First-principles data

[HSE06 hybrid DFT] tetragonal AuTi2Hf in P4/mmm: unit cell volume = 73.66 Å³, number of formula units Z = 1
[r2SCAN meta-GGA] monoclinic Ti7Hf24PdO64 in Cm: cell volume (192 atoms) = 2102 Å³
[HSE06 hybrid DFT] monoclinic CsAsH2 in Cm: cell volume V = 225.5 Å³, number of atoms in the cell = 8
[DFT (PBEsol)] trigonal Pb2SbAs3O12 in P312: cell volume = 238.5 Å³, number of atoms in the cell = 18
[HISS+SOC] rhombohedral cesium hexafluorobromate in R-3m: unit cell volume (hexagonal axes, Z = 3) = 479.2 Å³, volume per atom = 19.97 Å³
[r2SCAN+rVV10] BaIn2BiSb in R-3m: conventional cell volume (hexagonal axes) = 1090 Å³, number of atoms in the cell = 30
[DFT-LDA] orthorhombic SnGeO4 in Pmn2_1: volume of the conventional unit cell = 124.5 Å³, number of formula units Z = 2
[PET-MAD-S 1.6 (machine-learned potential)] tetragonal KClF in I4/mmm: unit-cell volume = 263.0 Å³, number of atoms in the cell = 12
[DFT (PBEsol)] tetragonal Ga3AgBa in I-4m2: unit cell volume (10 atoms) = 220.5 Å³
[r2SCAN meta-GGA] trigonal Bi4Ti3Ca in P-3m1: unit-cell volume (16 atoms) = 515.5 Å³, volume per atom = 32.22 Å³
[DFT (PBEsol)] hexagonal Ag2Ba2PAs in P-6m2: unit cell volume = 155.3 Å³, number of formula units Z = 1
[r2SCAN+rVV10] Ag2CuSbO4 in Cmmm: volume of the unit cell (Z = 2) = 225.6 Å³, volume per atom = 14.10 Å³
[r2SCAN meta-GGA] monoclinic Zn3Au2Ni2 in C2/m: cell volume (14 atoms) = 192.4 Å³
[r2SCAN+U+rVV10] CoCrO2(OH)2 in Pmc21: unit-cell volume = 133.3 Å³, number of atoms in the cell = 16
[r2SCAN meta-GGA] monoclinic Ga4InAgTeS3Se4 in Cm: volume of the conventional unit cell = 711.4 Å³, number of formula units Z = 2
[r2SCAN meta-GGA] rhombohedral PtMgF6 in R-3: unit-cell volume (hexagonal axes, 24 atoms) = 294.0 Å³, volume per atom = 12.25 Å³